{"compound": "Cd2SnGeP2Bi2", "space_group": "C2", "method": "PET-OMat-S (machine-learned potential)", "cell volume (16 atoms) [Å³]": 490.4, "volume per atom [Å³]": 30.65}
{"compound": "Mg2SiO4", "space_group": "Fd-3m", "method": "HSE06", "cell volume (56 atoms) [Å³]": 523.0, "volume per atom [Å³]": 9.339}
{"compound": "Li2CuScO4", "space_group": "I-4m2", "method": "r2SCAN", "cell volume [Å³]": 146.6, "number of formula units Z": 2}
{"compound": "CsMgN3O6", "space_group": "R3", "method": "PBEsol+D3(BJ)", "cell volume (hexagonal axes, Z = 3) [Å³]": 427.1}
{"compound": "La2YRh", "space_group": "Pnma", "method": "r2SCAN", "cell volume [Å³]": 484.6, "number of formula units Z": 4}
{"compound": "Ni4CuAl3", "space_group": "Pmmm", "method": "SevenNet-0 (machine-learned potential)", "cell volume [Å³]": 94.67, "number of atoms in the cell": 8}
{"compound": "InAlAs2", "space_group": "R3m", "method": "PET-OMAD-S+D3(BJ) (machine-learned potential)", "cell volume (hexagonal axes) [Å³]": 296.4, "number of formula units Z": 3}
{"compound": "Sr2Ca3V3O13", "space_group": "P1", "method": "r2SCAN+rVV10", "cell volume [Å³]": 583.0, "number of formula units Z": 2}